DFT results

[r2SCAN+rVV10] intermetallic NiAu₃ (I4/mmm): density of states within about 0.2 eV of the Fermi energy = 0.537 states/eV per atom, mean Fermi velocity ⟨vF⟩ = 5.839 10⁵ m/s
[hybrid DFT (HSE06)] intermetallic Ba₃CaMg (Cmcm): density of states within about 0.2 eV of the Fermi energy = 1.160 states/eV per atom
[MS-PBEl] Ti₃Ir₂PdGaAl₂ (Amm2): density of states within about 0.2 eV of the Fermi energy = 0.270 states/eV per atom
[DFT (r2SCAN)] intermetallic Ti₃Fe₄Ga (P4/mmm), +4.5% biaxial strain in the (001) plane, other dimensions held (remark: doubtful): density of states within about 0.2 eV of the Fermi energy = 0.579 states/eV per atom
[DFT (r2SCAN)] Ir2Rh7 (P-31m), (11-20) surface, 9.3 Å film: density of states within about 0.2 eV of the Fermi energy = 1.265 states/eV per atom
[hybrid DFT (HSE06)] intermetallic Ni₂CuAl₆ (Immm): density of states within about 0.2 eV of the Fermi energy = 0.313 states/eV per atom
[r2SCAN-L] SbBSe (R-3m), +4.5% biaxial strain in the (0001) plane, other dimensions held: density of states within about 0.2 eV of the Fermi energy = 0.149 states/eV per atom
[DFT-PBEsol] barium copper titanium hydride (BaCuTiH₆) (F4̄3m), +1% uniaxial strain along [111], other dimensions held: density of states within about 0.2 eV of the Fermi energy = 0.731 states/eV per atom, spin polarization near EF = 89.17 %, largest single-site spin moment (m_max) = 0.814 μB, E(ε) − E(0) = -0.867 meV atom⁻¹, longitudinal stress in uniaxial tension (+) or compression (−) = 0.759 GPa
[SOGGA] Hf5Mn4Cu (P4/mmm), +1.2% uniaxial strain along [110]: density of states within about 0.2 eV of the Fermi energy = 1.067 states/eV per atom, spin polarization near EF = -38.06 %, largest single-site spin moment (m_max) = 0.928 μB
[hybrid DFT (HSE06)] intermetallic WIr₂ (Cmcm): density of states within about 0.2 eV of the Fermi energy = 0.419 states/eV per atom
[SCAN+rVV10] intermetallic SrAgLaIn (P4mm), on the lattice of SrMgLaIn: density of states within about 0.2 eV of the Fermi energy = 0.726 states/eV per atom
[DFT (r2SCAN)] Ca2LuWO6 (C2/m): density of states within about 0.2 eV of the Fermi energy = 0.450 states/eV per atom
[r2SCAN+SOC] Ti3Mo2Al (P4/mmm), at 12 GPa: density of states within about 0.2 eV of the Fermi energy = 0.941 states/eV per atom
[DFT (r2SCAN)] strontium gold germanide (Sr₅Au₄Ge) (P4/mmm): density of states within about 0.2 eV of the Fermi energy = 0.622 states/eV per atom
[DFT-PBEsol] strontium iridium boride (SrIr₂B₂) (Fddd), +3% biaxial strain in the (001) plane: density of states within about 0.2 eV of the Fermi energy = 0.214 states/eV per atom, E(ε) − E(0) = 20.48 meV atom⁻¹, mean biaxial stress (tension positive) = 6.997 GPa
[DFT-PBEsol] Na2IrF6 (P-31m), at 7.5 GPa: density of states within about 0.2 eV of the Fermi energy = 0.811 states/eV per atom, spin polarization near EF = -97.86 %, largest single-site spin moment (m_max) = 0.544 μB
[HSE12s] intermetallic Cu₄Al (P3̄m1), (0001) slab, 20.3 Å film: density of states within about 0.2 eV of the Fermi energy = 0.235 states/eV per atom
[DFT-PBEsol] BaMn₂NP (Cmcm), at 2.5 GPa (remark: not the ground state): density of states within about 0.2 eV of the Fermi energy = 0.755 states/eV per atom, spin polarization near EF = -25.34 %, largest single-site spin moment (m_max) = 1.191 μB
[hybrid DFT (HSE06)] lead silicide (Pb₂Si) (P3m1): density of states within about 0.2 eV of the Fermi energy = 0.147 states/eV per atom
[DFT (LDA)] PbNbO3 (Pm-3m), on the lattice of PbTiO3: density of states within about 0.2 eV of the Fermi energy = 0.351 states/eV per atom
[DFT-PBEsol] platinum telluride (Pt₃Te₂) (R32): density of states within about 0.2 eV of the Fermi energy = 0.311 states/eV per atom, GH = 38.77 GPa, Young's modulus (Voigt–Reuss–Hill average) = 105.3 GPa, single-crystal elastic constant C11 = 190.5 GPa, single-crystal elastic constant C12 = 116.3 GPa, single-crystal elastic constant C13 = 77.84 GPa
[rSCAN] zirconium tungsten nitride (ZrW₂N₃) (Cm): density of states within about 0.2 eV of the Fermi energy = 0.312 states/eV per atom
[DFT (r2SCAN)] intermetallic NiIn₃ (P4₂/mnm), (100) slab, 16.9 Å film: density of states within about 0.2 eV of the Fermi energy = 0.460 states/eV per atom
[MGGAC] Ca2Mg5Y (I4/mmm): density of states within about 0.2 eV of the Fermi energy = 0.613 states/eV per atom
[DFT-PBEsol] barium iridium rhodium oxide (BaIrRhO₆) (P312): density of states within about 0.2 eV of the Fermi energy = 0.661 states/eV per atom
[vdW-DF-C09] Co3InSn2 (P4mm): density of states within about 0.2 eV of the Fermi energy = 0.931 states/eV per atom, spin polarization near EF = -44.74 %, largest single-site spin moment (m_max) = 1.543 μB
[hybrid DFT (HSE06)] LaCu3B (Pm-3m), on the lattice of LaRh3B: density of states within about 0.2 eV of the Fermi energy = 0.484 states/eV per atom
[WC] intermetallic Mo₃Rh₂Ni (P6̄m2): density of states within about 0.2 eV of the Fermi energy = 0.946 states/eV per atom
[DFT (r2SCAN)] intermetallic Ca₃Ir₂Au (P4/mmm) (remark: doubtful): density of states within about 0.2 eV of the Fermi energy = 0.279 states/eV per atom
[HSE12s] intermetallic MgTiPtZn (F4̄3m): density of states within about 0.2 eV of the Fermi energy = 0.395 states/eV per atom, mean Fermi velocity ⟨vF⟩ = 3.724 10⁵ m/s
[GFN1-xTB (tight binding)] zirconium selenide (ZrSe₃) (Cmcm), -2% biaxial strain in the (010) plane (remark: doubtful: it relaxed to a cell whose proportions differ from the given one's by over 8%): density of states within about 0.2 eV of the Fermi energy = 0.538 states/eV per atom, E(ε) − E(0) = 2.338 meV atom⁻¹, mean biaxial stress (tension positive) = -2.321 GPa
[rSCAN] intermetallic NbRh₂Zn (I4/mmm): density of states within about 0.2 eV of the Fermi energy = 0.366 states/eV per atom, mean Fermi velocity ⟨vF⟩ = 5.804 10⁵ m/s